r²SCAN gives Al4Pt3PdCa2 (space group No. 115) a mean Bader basin volume (Ca) of 13.6 Å³, a mean Bader basin volume (Pd) of 24.7 Å³, a mean Bader basin volume (Pt) of 35.0 Å³ and a mean Bader basin volume (Al) of 7.6 Å³. HSE predicts that RhNi2Mg2O6 (space group No. 12) has a calculated least direct gap of 0.69 eV.